First-principles data

Ga3AlN3Sb (Cm) | r2SCAN | volume of the conventional unit cell: 232.5 Å³ | number of atoms in the cell: 16 | volume per atom: 14.53 Å³
tetragonal SiS2 (I-42d) | HSE06 | unit cell volume: 269.6 Å³ | number of atoms in the cell: 12
TaTiMoRh (P4mm) | vdW-DF3-opt2 | unit cell volume (Z = 1): 62.57 Å³
L12 Pd3Pt | EAM (force field) | conventional cell volume (4 atoms): 58.51 Å³ | volume per atom: 14.63 Å³
In3GaP3Sb (Amm2) | PBEsol | unit cell volume (16 atoms): 417.6 Å³
KAg2SbCl6 (R-3) | r2SCAN | conventional cell volume (hexagonal axes): 910.9 Å³ | number of atoms in the cell: 30
CsBaPtAu (F-43m) | r²SCANh | unit cell volume (16 atoms): 507.8 Å³
Ga3SeS2 (Cm) | PET-OMAD-S+D3(BJ) (machine-learned potential) | volume of the unit cell: 508.0 Å³ | number of formula units Z: 4 | volume per atom: 21.17 Å³
Zr6Ti4Sb7 (P-31m) | r2SCAN | cell volume (Z = 1): 357.7 Å³
Ir2Ni4Al2C (P4/mmm) | PET-OMat-S (machine-learned potential) | volume of the unit cell (9 atoms): 107.5 Å³
F (Fmmm) | rev-vdW-DF2 | cell volume V (8 atoms): 114.4 Å³
KCe2S4 (Fd-3m) | r²SCAN+rVV10 | volume of the unit cell: 1727 Å³ | number of formula units Z: 8
Sr2GeAsSb (P-1) | PET-OMat-S (machine-learned potential) | volume of the conventional unit cell: 325.8 Å³ | number of formula units Z: 2 | volume per atom: 32.58 Å³
Bi4AsO4I (C2/m) | r2SCAN | unit cell volume (20 atoms): 407.3 Å³
V2Pt3S3Se7 (Cm) | r²SCAN+D3(BJ) | unit-cell volume: 612.5 Å³ | number of atoms in the cell: 30 | volume per atom: 20.42 Å³
NaGe2As2 (R-3m) | r²SCAN+rVV10 | unit-cell volume (hexagonal axes): 325.1 Å³ | number of atoms in the cell: 15